CuHg2BSe4 [C2]
functional: PBEsol
unit cell volume (16 atoms): 352.3 Å³

Ba2CaSi6 [R-3]
functional: LDA
cell volume (hexagonal axes, Z = 3): 619.5 Å³

cubic barium stannate [Pm-3m]
functional: PBE
volume of the conventional unit cell (5 atoms): 73.29 Å³

K2AgBi [Cmcm]
functional: HSEsol
unit cell volume: 560.0 Å³
number of formula units Z: 4
volume per atom: 35.00 Å³

Li2TaNbO6 [C2/m]
functional: PBE+U
cell volume V: 504.4 Å³
number of formula units Z: 4
volume per atom: 12.61 Å³

Mn3Fe2O2F8 [P2_1/c]
functional: r2SCAN+U
conventional cell volume (30 atoms): 366.9 Å³

LiZn2GaSe4 [I-42m]
functional: r²SCAN
unit-cell volume: 366.6 Å³
number of formula units Z: 2
volume per atom: 22.91 Å³

PdAg [P6_3/mmc]
functional: r²SCAN
unit-cell volume: 63.88 Å³
number of atoms in the cell: 4

Mg11BeSi12As24 [P1]
functional: r2SCANh
volume of the unit cell: 1098 Å³
number of atoms in the cell: 48

RbHg2AsSe [I-4m2]
functional: r2SCAN+D3(BJ)
volume of the unit cell (10 atoms): 336.1 Å³
volume per atom: 33.61 Å³

PdNiGeSi [Pm]
functional: PBE
cell volume (8 atoms): 115.0 Å³

Co20Os2ZnB6 [Fm-3m]
functional: revTPSS
unit cell volume: 1102 Å³
number of atoms in the cell: 116